{"formula": "Na2MnGaF8", "sg": "Cmmm", "xc": "r2SCAN+U", "distance between the nearest manganese and fluorine atoms [Å]": 1.81, "distance between the nearest gallium and fluorine atoms [Å]": 1.82, "distance between the nearest sodium and fluorine atoms [Å]": 2.20}
{"formula": "Mo5Cr", "sg": "C2/m, #12", "case": "uniaxial strain ∥ [010]: -1%", "xc": "OFR2", "density of electronic states g(E) within roughly 0.2 eV on either side of the Fermi level [states/eV per atom]": 0.623}
{"formula": "Ba2Pt4ZnGe3", "sg": "P-4m2", "xc": "r2SCAN", "real permittivity ε′ at 633 nm": -2.9, "optical dielectric constant (imaginary part, 633 nm)": 13}
{"formula": "half-Heusler LuNiSb", "sg": "F-43m, #216", "case": "at T = 600 K", "xc": "r2SCAN", "phonon frequency below which 50% of the heat is carried [cm-1]": 62, "phonon frequency below which 90% of the heat is carried [cm-1]": 145}